First-principles data

- monoclinic PbGe<sub>5</sub> (P2<sub>1</sub>/m): r2SCAN mean bond length between the Pb site and its 4 nearest neighbours 2.683 Å
- Ag4NiAu (P4/mmm): GAM formation energy from the elements 0.09 eV per atom
- β-TeO<sub>3</sub>, electrons as charge carriers: r2SCAN with spin–orbit coupling Seebeck coefficient at 300 K and a carrier concentration of 1e+18 cm⁻³ -414 μV K⁻¹, Seebeck coefficient at 300 K and a carrier concentration of 1e+19 cm⁻³ -222 μV K⁻¹, Seebeck coefficient at 300 K and a carrier concentration of 1e+20 cm⁻³ -75 μV K⁻¹
- hexagonal Sr<sub>5</sub>Sb<sub>3</sub> (P6<sub>3</sub>/mcm): r2SCAN+rVV10 ⟨ω<sub>ph</sub>⟩ 96 cm⁻¹, Debye temperature from the mean lattice vibrational frequency 185 K, largest gap in the phonon spectrum 0 cm⁻¹, zero-point energy correction 17.9 meV atom⁻¹, c<sub>v</sub> at 298 K 0.243 kJ/(kg K)
- PdAg (C2/m): r2SCAN real part of the dielectric function at 633 nm -7.1, optical dielectric constant (imaginary part, 633 nm) 17
- CaCoHf2N4 (Cmcm, orthorhombic): r2SCAN minimum Co–N interatomic distance 1.92 Å, minimum Hf–N interatomic distance 2.11 Å, minimum Ca–N interatomic distance 2.43 Å
- Ca(IO3)2·H2O (P21/c): r2SCAN ΔE<sub>hull</sub> 3 meV atom⁻¹, cohesive energy of the solid 3.53 eV per atom, density ρ 4.26 g/cc, DFT+SOC formation energy -1.088 eV per atom [observed: density = 4.24 g/cm³ (brüggenite, single crystal, measured specific gravity), formation enthalpy = -309.1 kcal/mol for Ca(IO3)2(H2O)1 (298 K)]
- hexagonal VFeB<sub>4</sub> (P6/mmm): r2SCAN atomic volume 7.7 Å^3/atom
- tetragonal UNi<sub>2</sub>Ru (P4/mmm): r2SCAN real part of the dielectric function at 633 nm 14, optical dielectric constant (imaginary part, 633 nm) 28
- non-crystalline SiN (atomic ratio Si:N = 48:52, mass density 2.539 g cm⁻³): r2SCAN (remark: a learned potential made the glass) low-frequency dielectric constant 8.860
- fcc Sn: r2SCAN 450 nm reflectance 83 %, 550 nm reflectance 87 %, 633 nm reflectance 79 %, 650 nm reflectance 77 %
- monoclinic Zr<sub>2</sub>CoRhBi<sub>2</sub> (Pm): r2SCAN effective mass of holes in the b direction 0.50 mₑ, hole mass 3° off the a-axis 0.61 mₑ, effective mass of holes at 3° to the ab-plane normal 3.6 mₑ